formula, symmetry, theory, result
CsMgTl11, C2/m, r²SCAN+rVV10, unit cell volume 790.1 Å³; number of atoms in the cell 26; volume per atom 30.39 Å³
Hg4Sr3ZnO8, R-3m, HSE06, volume of the unit cell (hexagonal axes) 887.7 Å³; number of atoms in the cell 48
YSeO3F, P-1, SevenNet-l3i5+D3(BJ) (machine-learned potential), unit cell volume 201.1 Å³; number of formula units Z 2
AgCuCdSiSe4, I-4, HSE06+D3, unit cell volume (Z = 2) 369.4 Å³
Cs2Mg2CoSb3O12, P-1, r²SCAN, cell volume (Z = 2) 617.2 Å³
YNiSi, I4_1md, r²SCAN, cell volume (12 atoms) 216.5 Å³
ordered Ta0.5Nb0.5N, Pc, PBEsol, volume of the conventional unit cell 85.22 Å³; number of atoms in the cell 8
zabuyelite (Li2CO3), C2/c, PBE, unit cell volume 243.6 Å³; number of atoms in the cell 24; volume per atom 10.15 Å³
SrPbAl2O6, Fm-3m, r²SCAN-L, conventional cell volume 434.1 Å³; number of formula units Z 4
Pb2Sn2SeS2Te, Pmmm, mBEEF, unit cell volume (8 atoms) 226.3 Å³
K2CuCl3, Cmcm, rev-vdW-DF2, volume of the conventional unit cell (24 atoms) 596.2 Å³
PtTe, R-3m, r²SCAN, cell volume V (hexagonal axes) 283.4 Å³; number of atoms in the cell 12; volume per atom 23.62 Å³
ordered Sn0.125Ge0.625Si0.25, Pmm2, PBEsol, unit-cell volume 186.9 Å³; number of atoms in the cell 8
ZnInAlS4, I-4, r²SCAN+rVV10, unit cell volume 311.9 Å³; number of atoms in the cell 14
CaCu4Tl, F-43m, PBEsol+D3(BJ), unit cell volume 352.1 Å³; number of atoms in the cell 24
Ir4Rh6Ni3Pt, P1, HSE06, unit cell volume (Z = 1) 184.4 Å³
Sn2SiGe5, Cm, PET-OMat-S (machine-learned potential), volume of the unit cell 421.8 Å³; number of formula units Z 2
Al6AsSb5, Pmm2, rMS-RPBEl, unit cell volume (12 atoms) 347.8 Å³
Ba2OS, P3m1, PET-OMAD-S (machine-learned potential), conventional cell volume 132.1 Å³; number of formula units Z 1
hcp Tc, P63/mmc, PBEsol, unit cell volume 27.95 Å³; number of atoms in the cell 2
CO2, P42/mnm, SevenNet-l3i5+D3(BJ) (machine-learned potential), conventional cell volume (Z = 2) 86.04 Å³
Y7BeIr16O48, P31m, r²SCAN, unit cell volume (72 atoms) 889.9 Å³; volume per atom 12.36 Å³
V2Ni, P-3m1, HISS+SOC, cell volume V 72.18 Å³; number of atoms in the cell 6
Ge2Sb2Se2Te3, Cm, PBEsol, unit cell volume 506.2 Å³; number of formula units Z 2; volume per atom 28.12 Å³
MnSn2F6, C2/c, r²SCAN+U, cell volume V 821.5 Å³; number of atoms in the cell 36
Ti2PtPdSi2, Pmn2_1, MACE-MPA-0 (machine-learned potential), conventional cell volume 179.3 Å³; number of formula units Z 2
Nb6Mn6BeSi3As2, P2_1/m, r²SCAN, volume of the unit cell 509.8 Å³; number of formula units Z 2
CaMg2Bi2, P-3m1, WC, cell volume V 147.9 Å³; number of formula units Z 1
In2MoO5, P1, r²SCAN+U, unit-cell volume (Z = 5) 498.8 Å³
AgCuAl, F-43m, PET-OMat-S (machine-learned potential), unit cell volume 207.3 Å³; number of atoms in the cell 12
CdSiCTe, P3m1, PBEsol, unit cell volume (4 atoms) 86.42 Å³
SiTe2, Ibam, rev-vdW-DF2, conventional cell volume 401.9 Å³; number of atoms in the cell 12; volume per atom 33.49 Å³